Within PBEsol, LiAg2Al2 [No. 129] is found to have a unit cell volume of 184.9 Å³ and a number of formula units Z of 2. PbCaNb2O6 [No. 123] was studied in SevenNet-0 (machine-learned potential), where its unit cell volume equals 135.0 Å³, its number of formula units Z equals 1 and its volume per atom equals 13.50 Å³. Within PBEsol, Ti5VO10 [No. 38] is found to have a unit cell volume of 361.1 Å³ and a number of formula units Z of 2. Fe2VSn [No. 225] was studied in PET-OMat (a learned potential that was trained on PBE), at its own relaxed structure and not DFT's, where its unit cell volume (16 atoms) equals 214.7 Å³. CuF3 [No. 167] was studied in HSE12 (remark: doubtful), where its unit cell volume (hexagonal axes) equals 308.5 Å³ and its number of atoms in the cell equals 24. Within r2SCAN, NaO [P63/mmc] is found to have a unit cell volume (8 atoms) of 97.02 Å³. Within r2SCAN, TaW2CN2 [No. 187] is found to have a unit cell volume (Z = 1) of 62.59 Å³. Ta3W3Ge2 [No. 155] was studied in r2SCAN, where its unit cell volume (hexagonal axes) equals 385.0 Å³ and its number of formula units Z equals 3. Pb4Ho3LuO14 [No. 166] was studied in r2SCAN, where its unit cell volume (hexagonal axes, 66 atoms) equals 897.6 Å³ and its volume per atom equals 13.60 Å³. Y2ZrN3 [No. 164] was studied in r2SCAN, where its unit cell volume (6 atoms) equals 81.71 Å³. CaLaGa3O7 [No. 4] was studied in r2SCAN, where its unit cell volume equals 333.1 Å³ and its number of formula units Z equals 2. Within MS-PBEl, SrPdGa2Si [No. 5] is found to have a unit cell volume of 195.6 Å³, a number of formula units Z of 2 and a volume per atom of 19.56 Å³. Within SevenNet-0 (machine-learned potential), BaCrS2 [No. 129] is found to have a unit cell volume (Z = 2) of 196.5 Å³. SnB3 [No. 166] was studied in r2SCAN, where its unit cell volume (hexagonal axes) equals 289.2 Å³ and its number of atoms in the cell equals 24. Ti4W [No. 87] was studied in HSE06, where its unit cell volume equals 170.2 Å³, its number of formula units Z equals 2 and its volume per atom equals 17.02 Å³. Within PBE+D3(BJ), AlB3N3As [No. 156] is found to have a unit cell volume of 69.78 Å³ and a number of atoms in the cell of 8. Sr4Ca11CdO16 [No. 139] was studied in r2SCAN0, where its unit cell volume (64 atoms) equals 927.4 Å³. Within SevenNet-0 (machine-learned potential), Ti3WCo2 [No. 123] is found to have a unit cell volume of 84.98 Å³, a number of formula units Z of 1 and a volume per atom of 14.16 Å³. Within r2SCAN, Ni is found to have a unit cell volume (4 atoms) of 42.03 Å³. Within HSEsol, Ir2PtAl4 [R-3m] is found to have a unit cell volume (hexagonal axes) of 306.9 Å³ and a number of atoms in the cell of 21. Hf3CN2 [I4/mmm] was studied in PBE, where its unit cell volume (12 atoms) equals 143.6 Å³. Within r2SCAN+rVV10, InGa2As3 [No. 119] is found to have a unit cell volume (12 atoms) of 291.5 Å³. Within rigid-ion Morse (force field), ZrGe3O8 [No. 21] is found to have a unit cell volume (Z = 2) of 269.7 Å³ and a volume per atom of 11.24 Å³. ReB2 [No. 166] was studied in BEEF-vdW, where its unit cell volume (hexagonal axes, Z = 6) equals 162.3 Å³ and its volume per atom equals 9.019 Å³.